DFT results

With r2SCAN+rVV10, we obtain for Cu$_{2}$SbTe$_{2}$ in P6$_{3}$/mmc a reflectivity at 450 nm of 68 %, a reflectivity at 550 nm of 65 %, a reflectivity at 633 nm of 65 % and a reflectivity at 650 nm of 66 %.

With DFT-r2SCAN, we obtain for SnHgYb in P6$_{3}$mc a reflectivity at 450 nm of 66 %, a reflectivity at 550 nm of 62 %, a reflectivity at 633 nm of 52 % and a reflectivity at 650 nm of 51 %.

Calculations on AuIrHf$_{2}$ in P4/mmm with DFT-r2SCAN yield a reflectivity at 450 nm of 29 %, a reflectivity at 550 nm of 50 %, a reflectivity at 633 nm of 64 % and a reflectivity at 650 nm of 66 %.

Calculations on Pr12Re5C15 in P-62m with DFT-r2SCAN yield a reflectivity at 450 nm of 42 %, a reflectivity at 550 nm of 42 %, a reflectivity at 633 nm of 43 % and a reflectivity at 650 nm of 44 %.

With DFT-r2SCAN, we obtain for Zn$_{2}$Pt$_{3}$La in P6/mmm a reflectivity at 450 nm of 63 %, a reflectivity at 550 nm of 57 %, a reflectivity at 633 nm of 57 % and a reflectivity at 650 nm of 58 %.

Calculations on Bi-IV in Cmce with r2SCAN+rVV10 yield a reflectivity at 450 nm of 73 %, a reflectivity at 550 nm of 75 %, a reflectivity at 633 nm of 76 % and a reflectivity at 650 nm of 76 %.

With DFT-r2SCAN, we obtain for RhDyGe$_{2}$ in Immm a reflectivity at 450 nm of 46 %, a reflectivity at 550 nm of 45 %, a reflectivity at 633 nm of 46 % and a reflectivity at 650 nm of 47 %.

With DFT-r2SCAN, we obtain for Ga$_{2}$LaCa in Fm$\bar{3}$m a reflectivity at 450 nm of 70 %, a reflectivity at 550 nm of 68 %, a reflectivity at 633 nm of 59 % and a reflectivity at 650 nm of 58 %.

Calculations on CuZrP in P$\bar{6}$m2 with DFT-r2SCAN yield a reflectivity at 450 nm of 49 %, a reflectivity at 550 nm of 49 %, a reflectivity at 633 nm of 51 % and a reflectivity at 650 nm of 51 %.

Calculations on Hf$_{4}$ScN$_{4}$ in I4/m with DFT-r2SCAN yield a reflectivity at 450 nm of 58 %, a reflectivity at 550 nm of 65 %, a reflectivity at 633 nm of 63 % and a reflectivity at 650 nm of 62 %.

With DFT-r2SCAN, we obtain for Mo2NiB2 in P4/mbm a reflectivity at 450 nm of 54 %, a reflectivity at 550 nm of 53 %, a reflectivity at 633 nm of 57 % and a reflectivity at 650 nm of 59 %.

Calculations on Sr2AgAu6Si in C2/m with DFT-r2SCAN yield a reflectivity at 450 nm of 57 %, a reflectivity at 550 nm of 58 %, a reflectivity at 633 nm of 64 % and a reflectivity at 650 nm of 65 %.

Calculations on Pt$_{2}$B in Pnma with DFT-r2SCAN yield a reflectivity at 450 nm of 48 %, a reflectivity at 550 nm of 50 %, a reflectivity at 633 nm of 50 % and a reflectivity at 650 nm of 50 %.

Calculations on AsTe3 in R-3m with r2SCAN+rVV10 yield a reflectivity at 450 nm of 94 %, a reflectivity at 550 nm of 95 %, a reflectivity at 633 nm of 96 % and a reflectivity at 650 nm of 96 %.

Calculations on InFeNb$_{2}$ in P4/mmm with DFT-r2SCAN yield a reflectivity at 450 nm of 54 %, a reflectivity at 550 nm of 55 %, a reflectivity at 633 nm of 57 % and a reflectivity at 650 nm of 58 %.

Calculations on Ni2RhZn in Cmmm with DFT-r2SCAN yield a reflectivity at 450 nm of 60 %, a reflectivity at 550 nm of 64 %, a reflectivity at 633 nm of 68 % and a reflectivity at 650 nm of 69 %.

Calculations on Ag$_{3}$Ba$_{4}$ in R$\bar{3}$m with DFT-r2SCAN yield a reflectivity at 450 nm of 39 %, a reflectivity at 550 nm of 29 %, a reflectivity at 633 nm of 36 % and a reflectivity at 650 nm of 43 %.

With DFT-r2SCAN, we obtain for Al$_{2}$La$_{3}$Ge$_{4}$ in C2/m a reflectivity at 450 nm of 49 %, a reflectivity at 550 nm of 51 %, a reflectivity at 633 nm of 54 % and a reflectivity at 650 nm of 54 %.

Calculations on Ga$_{4}$Pt$_{3}$RhLa$_{2}$ in P$\bar{4}$m2 with DFT-r2SCAN yield a reflectivity at 450 nm of 49 %, a reflectivity at 550 nm of 51 %, a reflectivity at 633 nm of 54 % and a reflectivity at 650 nm of 55 %.

Calculations on MoMn2GaN in P4/mmm with DFT-r2SCAN yield a reflectivity at 450 nm of 50 %, a reflectivity at 550 nm of 52 %, a reflectivity at 633 nm of 54 % and a reflectivity at 650 nm of 54 %.

Calculations on Zn$_{3}$Rh$_{4}$Zr in P4/mmm with DFT-r2SCAN yield a reflectivity at 450 nm of 53 %, a reflectivity at 550 nm of 54 %, a reflectivity at 633 nm of 50 % and a reflectivity at 650 nm of 50 %.

With r2SCAN+rVV10, we obtain for UBi in R-3m a reflectivity at 450 nm of 38 %, a reflectivity at 550 nm of 38 %, a reflectivity at 633 nm of 37 % and a reflectivity at 650 nm of 37 %.

With DFT-r2SCAN, we obtain for PtSr$_{2}$Ge in P2$_{1}$/m a reflectivity at 450 nm of 32 %, a reflectivity at 550 nm of 39 %, a reflectivity at 633 nm of 47 % and a reflectivity at 650 nm of 47 %.

With DFT-r2SCAN, we obtain for SrRu2Ga3 in Cmcm a reflectivity at 450 nm of 36 %, a reflectivity at 550 nm of 49 %, a reflectivity at 633 nm of 57 % and a reflectivity at 650 nm of 59 %.

Calculations on Ga$_{2}$ZnRuLa in P4/mmm with DFT-r2SCAN yield a reflectivity at 450 nm of 42 %, a reflectivity at 550 nm of 43 %, a reflectivity at 633 nm of 41 % and a reflectivity at 650 nm of 41 %.

With DFT-r2SCAN, we obtain for Al$_{2}$Ga$_{5}$Ag in P1 a reflectivity at 450 nm of 82 %, a reflectivity at 550 nm of 81 %, a reflectivity at 633 nm of 80 % and a reflectivity at 650 nm of 80 %.

Calculations on AgRh$_{3}$Hf$_{8}$ in P4/mmm with DFT-r2SCAN yield a reflectivity at 450 nm of 51 %, a reflectivity at 550 nm of 55 %, a reflectivity at 633 nm of 50 % and a reflectivity at 650 nm of 50 %.

With DFT-r2SCAN, we obtain for Be$_{2}$Gd$_{2}$GeSi in P$\bar{6}$m2 a reflectivity at 450 nm of 42 %, a reflectivity at 550 nm of 47 %, a reflectivity at 633 nm of 48 % and a reflectivity at 650 nm of 48 %.

Calculations on Mo$_{8}$W in I4/mmm with DFT-r2SCAN yield a reflectivity at 450 nm of 60 %, a reflectivity at 550 nm of 59 %, a reflectivity at 633 nm of 59 % and a reflectivity at 650 nm of 59 %.

With DFT-r2SCAN, we obtain for Au$_{2}$SrGe$_{2}$ in P4/nmm a reflectivity at 450 nm of 46 %, a reflectivity at 550 nm of 48 %, a reflectivity at 633 nm of 57 % and a reflectivity at 650 nm of 59 %.

With DFT-r2SCAN, we obtain for Sn$_{3}$Pt$_{4}$Sr$_{2}$Si in P$\bar{4}$m2 a reflectivity at 450 nm of 47 %, a reflectivity at 550 nm of 63 %, a reflectivity at 633 nm of 66 % and a reflectivity at 650 nm of 66 %.

Calculations on Mg2NiGa8 in P4/mmm with DFT-r2SCAN yield a reflectivity at 450 nm of 78 %, a reflectivity at 550 nm of 79 %, a reflectivity at 633 nm of 81 % and a reflectivity at 650 nm of 81 %.